BLYP gives Pd3Bi2Se2 (C2/m) (+1.5% uniaxial strain along [001]) a density of states within about 0.4 eV of the Fermi level of 0.337 states/eV per atom.
GGA-PBEsol gives Cu4In3Bi (C2/c) a density of states within about 0.4 eV of the Fermi level of 0.358 states/eV per atom and a highest zone-centre vibration of the computed cell of 232.1 cm⁻¹.
LDA predicts that Na substituting for Hf in HfNb2C2 (C2/m) (1 in 7) has a density of states within about 0.4 eV of the Fermi level of 0.429 states/eV per atom.
GGA-PBEsol gives a rhenium substitutional on indium (Re(In)) in indium bismuthide (P4/nmm) (dopant: Re, 25%) a density of states within about 0.4 eV of the Fermi level of 0.616 states/eV per atom.